crystal  space group  theory  ε_2^inter(3 eV)  ε_2^inter(5 eV)
Ag6Au5Bi  Cmmm  DFT (r2SCAN)  5.4  4.5